Simulation summary

1. TaY4N5 (I4): r2SCAN meta-GGA energy released on reaction with solid Cu 0.00 eV per Cu atom, relative mass increase Δm/m_0 for the first Cu uptake step 0.0 %